Simulation summary

Task: estimate the r²SCAN result for CaZn2Sb2 [P-3m1].
Answer: cell volume (Z = 1) 127.8 Å³

Q: What does r²SCAN give for hexagonal WSi2 [P6422]?
A: The cell volume (9 atoms) is 120.0 Å³ and the volume per atom is 13.34 Å³.

Q: What does PBEsol give for PdSiTi [P6<sub>3</sub>mc]?
A: The cell volume (6 atoms) is 89.00 Å³ and the volume per atom is 14.83 Å³.

Task: estimate the PET-OMat-S (machine-learned potential) result for ZrSi2 [P6422].
Answer: cell volume (Z = 3) 151.0 Å³

Q: What does r²SCAN give for F<sub>6</sub>SrTi [R-3]?
A: The cell volume (hexagonal axes, 24 atoms) is 407.3 Å³.

Q: What does r²SCAN give for barite-type BaO<sub>4</sub>Se?
A: The cell volume is 380.2 Å³ and the number of atoms in the cell is 24.

Task: estimate the r²SCAN result for In<sub>2</sub>N [P3m1].
Answer: cell volume (Z = 26) 1506 Å³

Task: estimate the r²SCAN result for Al<sub>20</sub>ThV<sub>2</sub> [Fd-3m].
Answer: cell volume 3025 Å³ and number of atoms in the cell 184

Task: estimate the PET-OMAD-S (machine-learned potential) result for AlGa<sub>3</sub>Sb<sub>4</sub> [P-4m2].
Answer: cell volume (8 atoms) 229.3 Å³ and volume per atom 28.67 Å³

Task: estimate the PBE result for simple cubic As.
Answer: cell volume (1 atom) 20.36 Å³

Q: What does PBEsol give for As<sub>5</sub>Ga<sub>7</sub>PSb [R3m]?
A: The cell volume (hexagonal axes) is 970.1 Å³ and the number of formula units Z is 3.

Q: What does SevenNet-l3i5 (machine-learned potential) give for Ga<sub>3</sub>InLa<sub>4</sub>O<sub>12</sub> [P-1]?
A: The cell volume is 256.7 Å³ and the number of formula units Z is 1.

Task: estimate the r2SCANh result for Mg<sub>2</sub>P<sub>2</sub>Sr [P-3m1].
Answer: cell volume (Z = 1) 115.8 Å³

Task: estimate the r²SCAN result for Cu<sub>2</sub>STe<sub>2</sub>Ti [C2/m].
Answer: cell volume (24 atoms) 526.1 Å³ and volume per atom 21.92 Å³

Q: What does r²SCAN give for LuMgMoNaO<sub>6</sub> [P2<sub>1</sub>]?
A: The cell volume (Z = 2) is 223.2 Å³.

Q: What does PET-MAD-S 1.6 (machine-learned potential) give for HfSc<sub>2</sub>Zn [P4/mmm]?
A: The cell volume (4 atoms) is 84.02 Å³ and the volume per atom is 21.01 Å³.

Task: estimate the LDA result for Cd<sub>3</sub>PbSTe<sub>3</sub> [P3m1].
Answer: cell volume (Z = 1) 265.5 Å³

Task: estimate the r²SCAN result for RbKZnO2 [I4mm].
Answer: cell volume (Z = 2) 217.0 Å³

Task: estimate the MACE-MPA-0 (machine-learned potential) result for Cu<sub>3</sub>Li [Pm-3m].
Answer: cell volume (Z = 1) 48.83 Å³

Q: What does r2SCAN+rVV10 give for Br<sub>2</sub>Ca<sub>2</sub>Se [P-3m1]?
A: The cell volume (5 atoms) is 147.7 Å³.

Q: What does PET-OMat-S (machine-learned potential) give for As<sub>3</sub>In<sub>4</sub>N [P3m1]?
A: The cell volume is 208.3 Å³, the number of atoms in the cell is 8 and the volume per atom is 26.04 Å³.

Q: What does SevenNet-0+D3(BJ) (machine-learned potential) give for BaGa<sub>2</sub>O<sub>4</sub> [P2<sub>1</sub>]?
A: The cell volume is 447.9 Å³ and the number of formula units Z is 4.

Task: estimate the r2SCAN+rVV10 result for Cl<sub>6</sub>Cs<sub>5</sub>Rb [C2/m].
Answer: cell volume (Z = 2) 969.1 Å³

Q: What does PBEsol give for CoRh [R-3m]?
A: The cell volume (hexagonal axes, Z = 3) is 73.28 Å³ and the volume per atom is 12.21 Å³.

Task: estimate the PBEsol result for MgScSe2I [I-4m2].
Answer: cell volume 289.3 Å³ and number of formula units Z 2

Task: estimate the r2SCAN+rVV10 result for Co<sub>4</sub>Ni<sub>3</sub> [R-3m].
Answer: cell volume (hexagonal axes, Z = 3) 220.5 Å³

Task: estimate the r2SCAN+rVV10 result for delafossite AgAlO<sub>2</sub> [R-3m].
Answer: cell volume (hexagonal axes, Z = 3) 130.8 Å³

Q: What does PBEsol give for CoNbTa [Fmmm]?
A: The cell volume (Z = 8) is 361.7 Å³ and the volume per atom is 15.07 Å³.

Q: What does HSE06 give for cubic Laves phase LuAl2 [Fd-3m]?
A: The cell volume is 468.2 Å³, the number of atoms in the cell is 24 and the volume per atom is 19.51 Å³.

Task: estimate the PET-OMat-S (machine-learned potential) result for WMoC2 [P-3m1].
Answer: cell volume 42.37 Å³, number of formula units Z 1 and volume per atom 10.59 Å³

Q: What does PBEsol give for AlCaMgZn<sub>2</sub> [I-4m2] (remark: doubtful: two programs disagree under PBEsol)?
A: The cell volume (Z = 2) is 202.4 Å³.

Task: estimate the MACE-MPA-0 (machine-learned potential) result for LaYO3 [P-6m2].
Answer: cell volume 104.8 Å³ and number of atoms in the cell 5